First-principles data

[DFT-PBE] tetragonal Ti₂CuAg (P4/mmm): unit cell volume = 63.06 Å³, number of formula units Z = 1
[BEEF-vdW] PbHgS2 (P4/mmm): unit cell volume = 212.0 Å³, number of atoms in the cell = 8, volume per atom = 26.49 Å³